First-principles data

PBEsol run on Cl5Fr2MoO in #107 (remark: other calculations of this phase find no net moment) finished: total spin moment = 1.00 μB/formula unit